Computed values

1. Pb5S4Te (space group C2/m): HSE06 calculated min. direct gap 0.964 eV
2. MnAl2I6Cl2 (space group C2/m): r²SCAN+U+rVV10 Cl 3p-band center vs. VBM (occupied states) -3.31 eV
3. CeB₂C₂ (space group P4/mbm), one boron and one cerium atom with their lattice sites swapped, charge: 0: r²SCAN (remark: ends as another defect, in which an exchanged atom lies far from the site that it was given) ΔE for site exchange of a nearby atom pair 9.43 eV
4. wolframite InTaO₄: GW (G0W0@r²SCAN) calculated E_gap 5.71 eV
5. Ti₂PdSi₂ (space group C2/m): r²SCAN density of states at the Fermi level 0.55 per eV per atom
6. cubic SnWO₄: r²SCAN (remark: signs depend on the cell's orientation) r41 Pockels coefficient -0.28 pm/V
7. NiAgIn₄ (space group P4/nbm), 1 + 1 superlattice: AM05 ΔE_f -0.02 eV atom⁻¹
8. MnCo₂Sn₃ (space group Cmmm): r²SCAN unit cell dimension a 5.515 angstrom, cell parameter along the b axis 8.855 angstrom, lattice constant c 4.366 angstrom, crystal density 8.239 g cm⁻³, ⟨d_NN⟩ 2.624 angstrom, average bond length from Mn to its 10 closest atoms 2.676 angstrom
9. La2Ru3Ge5 (space group Ibam): r²SCAN crystal density 8.40 g cm⁻³
10. χ-phase Sc₅Re₂₄: r²SCAN Sc 3d contribution to N(E_F) in states per eV per Sc atom 0.26, Re 5d contribution to N(E_F) in states per eV per Re atom 0.43
11. ScZr₂Co₉ (space group R-3m): r²SCAN nearest-neighbour spacing d(Co–Co) 2.38 angstrom, nearest-neighbour bond length d(Zr–Co) 2.77 angstrom, nearest-neighbour bond length d(Sc–Co) 2.79 angstrom
12. PbSe(111) on InP(111)A, lattice match 4: r²SCAN+rVV10 work of separation per unit area 0.624 J/m2, closest atomic contact across the interface 2.70 angstrom, interface dipole potential step ΔV -0.282 eV
13. C₁₇H₁₁Cl₂CuN₃ (space group P-1): r²SCAN+rVV10 formation energy relative to the convex hull 224 meV/atom, cohesive energy of the solid 5.30 eV atom⁻¹, crystal density 1.83 g cm⁻³
14. α-Y₂TiO₅, free holes: r²SCAN with spin–orbit coupling Seebeck coefficient at 300 K and a carrier concentration of 1e+18 cm⁻³ 704 μV/K, Seebeck coefficient at 300 K and a carrier concentration of 1e+19 cm⁻³ 505 μV/K, Seebeck coefficient at 300 K and a carrier concentration of 1e+20 cm⁻³ 306 μV/K, Seebeck coefficient at 300 K and a carrier concentration of 1e+21 cm⁻³ 105 μV/K
15. C₁₅H₂₀O₃ (space group Cc): r²SCAN+rVV10 average volume of carbon atoms by Bader partitioning 8.0 Å3, average volume of hydrogen atoms by Bader partitioning 6.8 Å3, average volume of oxygen atoms by Bader partitioning 15.6 Å3
16. K₃NpO₄(O₂) (space group P2₁/c): r²SCAN nearest-neighbour spacing d(O–O) 1.45 angstrom, nearest-neighbour bond length d(Np–O) 1.88 angstrom, nearest-neighbour bond length d(K–O) 2.67 angstrom